DFT results

Zn on In's site in Mg2InPN4 (Pmn21) was studied in r2SCAN with HSE06 band edges (remark: further charges may be stable), where its number of unpaired electrons (q = 0) equals 1 and its number of unpaired electrons (q = -1) equals 0.00.
Within r2SCAN+rVV10, orthorhombic KCuCm2Se4 (Cmcm, #63) is found to have an absolute local spin moment on curium including SOC of 6.54 Bohr magnetons.